Simulation summary

## La2SiO5 in No. 14, holes
r2SCAN with spin–orbit coupling results
absolute Seebeck coefficient S(T = 900 K) at doping level N = 1e+18 cm⁻³: 763 μV K⁻¹
absolute Seebeck coefficient S(T = 900 K) at doping level N = 1e+19 cm⁻³: 564 μV K⁻¹
absolute Seebeck coefficient S(T = 900 K) at doping level N = 1e+20 cm⁻³: 367 μV K⁻¹
absolute Seebeck coefficient S(T = 900 K) at doping level N = 1e+21 cm⁻³: 177 μV K⁻¹

## InTeBr in P21/c, electrons
r2SCAN with spin–orbit coupling results
absolute Seebeck coefficient S(T = 900 K) at doping level N = 1e+18 cm⁻³: -662 μV K⁻¹
absolute Seebeck coefficient S(T = 900 K) at doping level N = 1e+19 cm⁻³: -464 μV K⁻¹
absolute Seebeck coefficient S(T = 900 K) at doping level N = 1e+20 cm⁻³: -269 μV K⁻¹
absolute Seebeck coefficient S(T = 900 K) at doping level N = 1e+21 cm⁻³: -101 μV K⁻¹

## Sn2SiF8 in No. 12, electrons in the conduction band
HSE06 with spin–orbit coupling results
absolute Seebeck coefficient S(T = 900 K) at doping level N = 1e+18 cm⁻³: -759 μV K⁻¹
absolute Seebeck coefficient S(T = 900 K) at doping level N = 1e+19 cm⁻³: -560 μV K⁻¹
absolute Seebeck coefficient S(T = 900 K) at doping level N = 1e+20 cm⁻³: -362 μV K⁻¹
absolute Seebeck coefficient S(T = 900 K) at doping level N = 1e+21 cm⁻³: -160 μV K⁻¹

## Na3As-type Li3P, electrons in the conduction band
r2SCAN with spin–orbit coupling results
absolute Seebeck coefficient S(T = 900 K) at doping level N = 1e+18 cm⁻³: -542 μV K⁻¹
absolute Seebeck coefficient S(T = 900 K) at doping level N = 1e+19 cm⁻³: -352 μV K⁻¹
absolute Seebeck coefficient S(T = 900 K) at doping level N = 1e+20 cm⁻³: -168 μV K⁻¹

## Bi2CaBa3O9 in No. 164, electrons in the conduction band
HSE06 with spin–orbit coupling results
absolute Seebeck coefficient S(T = 900 K) at doping level N = 1e+18 cm⁻³: -461 μV K⁻¹
absolute Seebeck coefficient S(T = 900 K) at doping level N = 1e+19 cm⁻³: -268 μV K⁻¹
absolute Seebeck coefficient S(T = 900 K) at doping level N = 1e+20 cm⁻³: -106 μV K⁻¹

## orthorhombic perovskite ScNdO3, holes
HSE06 results
absolute Seebeck coefficient S(T = 900 K) at doping level N = 1e+18 cm⁻³: 843 μV K⁻¹
absolute Seebeck coefficient S(T = 900 K) at doping level N = 1e+19 cm⁻³: 645 μV K⁻¹
absolute Seebeck coefficient S(T = 900 K) at doping level N = 1e+20 cm⁻³: 447 μV K⁻¹
absolute Seebeck coefficient S(T = 900 K) at doping level N = 1e+21 cm⁻³: 252 μV K⁻¹

## rhombohedral AgSbTe2, holes
r2SCAN with spin–orbit coupling results
remark: The undoped crystal's own electrons and holes change the coefficient by 10 μV/K or more up to 10²¹ per cm³ at 300 K, up to 10²¹ at 600 K and up to 10²¹ at 900 K, and the second set's often at heavier doping and lower temperature too. Those values hang on the overlap, and on giving electrons and holes the same relaxation time. r2SCAN can close a real gap. HSE06 gives these bands no gap
absolute Seebeck coefficient S(T = 900 K) at doping level N = 1e+18 cm⁻³: 16 μV K⁻¹
absolute Seebeck coefficient S(T = 900 K) at doping level N = 1e+19 cm⁻³: 17 μV K⁻¹
absolute Seebeck coefficient S(T = 900 K) at doping level N = 1e+20 cm⁻³: 21 μV K⁻¹
absolute Seebeck coefficient S(T = 900 K) at doping level N = 1e+21 cm⁻³: 40 μV K⁻¹

## BaGeTeO6 in No. 163, electrons in the conduction band
HSE06 with spin–orbit coupling results
absolute Seebeck coefficient S(T = 900 K) at doping level N = 1e+18 cm⁻³: -547 μV K⁻¹
absolute Seebeck coefficient S(T = 900 K) at doping level N = 1e+19 cm⁻³: -350 μV K⁻¹
absolute Seebeck coefficient S(T = 900 K) at doping level N = 1e+20 cm⁻³: -167 μV K⁻¹

## Cd2BaLi2Ge2 in No. 166, electrons in the conduction band
r2SCAN with spin–orbit coupling results
remark: The undoped crystal's own electrons and holes change the coefficient by 10 μV/K or more up to 10²¹ per cm³ at 300 K, up to 10²¹ at 600 K and up to 10²¹ at 900 K, and the second set's often at heavier doping and lower temperature too. Those values hang on the overlap, and on giving electrons and holes the same relaxation time. r2SCAN can close a real gap. HSE06 gives these bands no gap
absolute Seebeck coefficient S(T = 900 K) at doping level N = 1e+18 cm⁻³: -15 μV K⁻¹
absolute Seebeck coefficient S(T = 900 K) at doping level N = 1e+19 cm⁻³: -15 μV K⁻¹
absolute Seebeck coefficient S(T = 900 K) at doping level N = 1e+20 cm⁻³: -15 μV K⁻¹
absolute Seebeck coefficient S(T = 900 K) at doping level N = 1e+21 cm⁻³: -15 μV K⁻¹

## Re2ZnO8 in No. 164, electrons in the conduction band
r2SCAN with spin–orbit coupling results
remark: The electrons are so heavy that they may hop rather than move in bands, which the calculation assumes
absolute Seebeck coefficient S(T = 900 K) at doping level N = 1e+18 cm⁻³: -852 μV K⁻¹
absolute Seebeck coefficient S(T = 900 K) at doping level N = 1e+19 cm⁻³: -654 μV K⁻¹
absolute Seebeck coefficient S(T = 900 K) at doping level N = 1e+20 cm⁻³: -455 μV K⁻¹
absolute Seebeck coefficient S(T = 900 K) at doping level N = 1e+21 cm⁻³: -257 μV K⁻¹

## NbSe2Br2 in No. 12, electrons in the conduction band
HSE06 with spin–orbit coupling results
absolute Seebeck coefficient S(T = 900 K) at doping level N = 1e+18 cm⁻³: -758 μV K⁻¹
absolute Seebeck coefficient S(T = 900 K) at doping level N = 1e+19 cm⁻³: -560 μV K⁻¹
absolute Seebeck coefficient S(T = 900 K) at doping level N = 1e+20 cm⁻³: -361 μV K⁻¹
absolute Seebeck coefficient S(T = 900 K) at doping level N = 1e+21 cm⁻³: -158 μV K⁻¹

## GaCd2AgSe4 in No. 121, electrons in the conduction band
r2SCAN with spin–orbit coupling results
absolute Seebeck coefficient S(T = 900 K) at doping level N = 1e+18 cm⁻³: -351 μV K⁻¹
absolute Seebeck coefficient S(T = 900 K) at doping level N = 1e+19 cm⁻³: -174 μV K⁻¹

## stannite HgCu2SiTe4 in No. 121, electrons in the conduction band
HSE06 with spin–orbit coupling results
absolute Seebeck coefficient S(T = 900 K) at doping level N = 1e+18 cm⁻³: -365 μV K⁻¹
absolute Seebeck coefficient S(T = 900 K) at doping level N = 1e+19 cm⁻³: -309 μV K⁻¹
absolute Seebeck coefficient S(T = 900 K) at doping level N = 1e+20 cm⁻³: -141 μV K⁻¹

## Ir3TbB2 in No. 191, electrons in the conduction band
HSE06 results
absolute Seebeck coefficient S(T = 900 K) at doping level N = 1e+18 cm⁻³: -14 μV K⁻¹
absolute Seebeck coefficient S(T = 900 K) at doping level N = 1e+19 cm⁻³: -14 μV K⁻¹
absolute Seebeck coefficient S(T = 900 K) at doping level N = 1e+20 cm⁻³: -14 μV K⁻¹
absolute Seebeck coefficient S(T = 900 K) at doping level N = 1e+21 cm⁻³: -15 μV K⁻¹

## HgCs2F4 in No. 139, holes
r2SCAN with spin–orbit coupling results
absolute Seebeck coefficient S(T = 900 K) at doping level N = 1e+18 cm⁻³: 800 μV K⁻¹
absolute Seebeck coefficient S(T = 900 K) at doping level N = 1e+19 cm⁻³: 602 μV K⁻¹
absolute Seebeck coefficient S(T = 900 K) at doping level N = 1e+20 cm⁻³: 406 μV K⁻¹
absolute Seebeck coefficient S(T = 900 K) at doping level N = 1e+21 cm⁻³: 219 μV K⁻¹

## Li2B10H10 in P6422, holes
HSE06 with spin–orbit coupling results
remark: The holes are so heavy that they may hop rather than move in bands, which the calculation assumes
absolute Seebeck coefficient S(T = 900 K) at doping level N = 1e+18 cm⁻³: 898 μV K⁻¹
absolute Seebeck coefficient S(T = 900 K) at doping level N = 1e+19 cm⁻³: 700 μV K⁻¹
absolute Seebeck coefficient S(T = 900 K) at doping level N = 1e+20 cm⁻³: 501 μV K⁻¹
absolute Seebeck coefficient S(T = 900 K) at doping level N = 1e+21 cm⁻³: 302 μV K⁻¹

## SrAl2Si2O8 in P-3c1, electrons
r2SCAN with spin–orbit coupling results
absolute Seebeck coefficient S(T = 900 K) at doping level N = 1e+18 cm⁻³: -544 μV K⁻¹
absolute Seebeck coefficient S(T = 900 K) at doping level N = 1e+19 cm⁻³: -348 μV K⁻¹

## PrP5 in No. 11, electrons in the conduction band
HSE06 results
absolute Seebeck coefficient S(T = 900 K) at doping level N = 1e+18 cm⁻³: -176 μV K⁻¹
absolute Seebeck coefficient S(T = 900 K) at doping level N = 1e+19 cm⁻³: -317 μV K⁻¹
absolute Seebeck coefficient S(T = 900 K) at doping level N = 1e+20 cm⁻³: -173 μV K⁻¹

## Zn4In2O7 in P63/mmc, holes
r2SCAN with spin–orbit coupling results
remark: The undoped crystal's own electrons and holes change the coefficient by 10 μV/K or more up to 10¹⁸ per cm³ at 900 K, and the second set's often at heavier doping and lower temperature too. Those values hang on the gap, and on giving electrons and holes the same relaxation time. r2SCAN usually makes a gap too narrow
absolute Seebeck coefficient S(T = 900 K) at doping level N = 1e+19 cm⁻³: 626 μV K⁻¹
absolute Seebeck coefficient S(T = 900 K) at doping level N = 1e+20 cm⁻³: 433 μV K⁻¹
absolute Seebeck coefficient S(T = 900 K) at doping level N = 1e+21 cm⁻³: 239 μV K⁻¹

## BaSn in Cmcm, electrons
HSE06 with spin–orbit coupling results
absolute Seebeck coefficient S(T = 900 K) at doping level N = 1e+18 cm⁻³: -12 μV K⁻¹
absolute Seebeck coefficient S(T = 900 K) at doping level N = 1e+19 cm⁻³: -12 μV K⁻¹
absolute Seebeck coefficient S(T = 900 K) at doping level N = 1e+20 cm⁻³: -16 μV K⁻¹
absolute Seebeck coefficient S(T = 900 K) at doping level N = 1e+21 cm⁻³: -45 μV K⁻¹

## Sr2Bi2O5 in P21/m, electrons
HSE06 with spin–orbit coupling results
absolute Seebeck coefficient S(T = 900 K) at doping level N = 1e+18 cm⁻³: -717 μV K⁻¹
absolute Seebeck coefficient S(T = 900 K) at doping level N = 1e+19 cm⁻³: -519 μV K⁻¹
absolute Seebeck coefficient S(T = 900 K) at doping level N = 1e+20 cm⁻³: -322 μV K⁻¹
absolute Seebeck coefficient S(T = 900 K) at doping level N = 1e+21 cm⁻³: -131 μV K⁻¹

## Sr3B6O11F2 in P21, electrons
r2SCAN with spin–orbit coupling results
absolute Seebeck coefficient S(T = 900 K) at doping level N = 1e+18 cm⁻³: -576 μV K⁻¹
absolute Seebeck coefficient S(T = 900 K) at doping level N = 1e+19 cm⁻³: -378 μV K⁻¹
absolute Seebeck coefficient S(T = 900 K) at doping level N = 1e+20 cm⁻³: -191 μV K⁻¹

## MgHfN2 in R-3m, electrons
r2SCAN with spin–orbit coupling results
absolute Seebeck coefficient S(T = 900 K) at doping level N = 1e+18 cm⁻³: -636 μV K⁻¹
absolute Seebeck coefficient S(T = 900 K) at doping level N = 1e+19 cm⁻³: -438 μV K⁻¹
absolute Seebeck coefficient S(T = 900 K) at doping level N = 1e+20 cm⁻³: -245 μV K⁻¹
absolute Seebeck coefficient S(T = 900 K) at doping level N = 1e+21 cm⁻³: -89 μV K⁻¹

## CuK5Sb2 in No. 166, holes
r2SCAN with spin–orbit coupling results
remark: The undoped crystal's own electrons and holes change the coefficient by 10 μV/K or more up to 10¹⁸ per cm³ at 900 K, and the second set's often at heavier doping and lower temperature too. Those values hang on the gap, and on giving electrons and holes the same relaxation time. r2SCAN usually makes a gap too narrow. HSE06 gives these bands a gap of 1.34 eV
absolute Seebeck coefficient S(T = 900 K) at doping level N = 1e+18 cm⁻³: 704 μV K⁻¹
absolute Seebeck coefficient S(T = 900 K) at doping level N = 1e+19 cm⁻³: 552 μV K⁻¹
absolute Seebeck coefficient S(T = 900 K) at doping level N = 1e+20 cm⁻³: 356 μV K⁻¹
absolute Seebeck coefficient S(T = 900 K) at doping level N = 1e+21 cm⁻³: 172 μV K⁻¹